Fm-3m Ag(110) on Pnma La2TiO5(100)
functional: r2SCAN+rVV10
shortest distance across the interface: 2.38 Å
interfacial dipole: 1.17 eV

Cs₂PtCl₆(100) covered by SiO₂(100) [I-42d], lattice match 3
functional: r2SCAN+rVV10
shortest distance across the interface: 2.16 Å

GeAsSe(001) covered by TiRe(100)
functional: r2SCAN+rVV10
shortest distance across the interface: 2.42 Å
interfacial dipole: -0.368 eV

CrN(100) covered by ThRh₃(100)
functional: r2SCAN+rVV10
shortest distance across the interface: 2.04 Å
interfacial dipole: 1.32 eV

Ta₂O₅(111) covered by Mo₃Te₄(10-11)
functional: r2SCAN+rVV10
shortest distance across the interface: 2.23 Å
interfacial dipole: -0.16 eV

Al₂Ge₂O₇(100) covered by NbGa₃(101)
functional: r2SCAN+rVV10
shortest distance across the interface: 1.84 Å
interfacial dipole: -0.669 eV

Pb₂ZrTiO₆(100) [perovskite (110)] covered by Cu₂CdGeTe₄(110)
functional: r2SCAN+rVV10
shortest distance across the interface: 1.88 Å

Fd-3m NdMg2(100) on F-43m BP(100), fit 4
functional: r2SCAN+rVV10
shortest distance across the interface: 2.31 Å
interfacial dipole: -2.02 eV

SnS₂(0001) covered by ScRh₃(111)
functional: r2SCAN+rVV10
shortest distance across the interface: 2.24 Å
interfacial dipole: -1.15 eV

ZnGa₂O₄(100) covered by ScSe(100)
functional: r2SCAN+rVV10
shortest distance across the interface: 1.92 Å
interfacial dipole: -1.63 eV

BaSrTi₂O₆(110) [perovskite (100)] covered by ThRh₃(100)
functional: r2SCAN+rVV10
shortest distance across the interface: 2.55 Å
interfacial dipole: -0.86 eV

NiO(100) covered by NiAl(110)
functional: r2SCAN+rVV10
shortest distance across the interface: 1.89 Å
interfacial dipole: 0.95 eV

Pb₂O₃(10-2) covered by HfB₂(11-20)
functional: r2SCAN+rVV10
shortest distance across the interface: 1.45 Å
interfacial dipole: 0.31 eV

Pb₂ZrTiO₆(110) [perovskite (100)] covered by Cu(100)
functional: r2SCAN+rVV10
shortest distance across the interface: 2.06 Å
interfacial dipole: 1.58 eV

cubic CdS(110) covered by Y₃Al₅O₁₂(110)
functional: r2SCAN+rVV10
shortest distance across the interface: 2.09 Å

cubic SrZrO₃(100) covered by CaS(100)
functional: r2SCAN+rVV10
shortest distance across the interface: 2.34 Å
interfacial dipole: 1.88 eV

ScAlN₂(010) [wurtzite (10-10)] covered by Cu₃Sn(100)
functional: r2SCAN+rVV10
shortest distance across the interface: 2.04 Å
interfacial dipole: 2.37 eV

P63/mmc C(0001) on P-3m1 CaO2H2(0001)
functional: r2SCAN+rVV10
shortest distance across the interface: 2.41 Å
interfacial dipole: -0.0710 eV

Rb₂P₃(011) covered by ScGe(010)
functional: r2SCAN+rVV10
shortest distance across the interface: 2.63 Å
interfacial dipole: 1.70 eV

hexagonal CdS(0001)A covered by TiB₂(0001), lattice match 3
functional: r2SCAN+rVV10
shortest distance across the interface: 2.41 Å
interfacial dipole: 0.977 eV

tetragonal BaTiO₃(100) covered by Cu₃NbS₄(100)
functional: r2SCAN+rVV10
shortest distance across the interface: 1.98 Å
interfacial dipole: -1.04 eV

P-43m Cu3NbS4(100) on Cmcm Gd3NbO7(010)
functional: r2SCAN+rVV10
shortest distance across the interface: 1.96 Å

Si(100) covered by MgCu₂(100)
functional: r2SCAN+rVV10
shortest distance across the interface: 2.33 Å
interfacial dipole: -0.52 eV

R-3c LaCuO3(01-12) on P212121 BaSiO3(001)
functional: r2SCAN+rVV10
shortest distance across the interface: 1.84 Å
interfacial dipole: 1.74 eV